Within DFT (r2SCAN), yttrium niobate (YNbO₄) (#12) is found to have a computed lowest direct bandgap of 4.363 eV. In the lab, YNbO4 (C2/c) shows a band gap of 4.1 eV.
Within hybrid DFT (HSE06), the (100) face of In₂AlPSb₂ (#119) (6.6 Å thin film) is found to have a mean nearest-neighbor separation of 2.626 Å, a z_max − z_min of the slab's atomic positions of 5.096 Å and a minimum atomic pair distance r_min of 2.549 Å.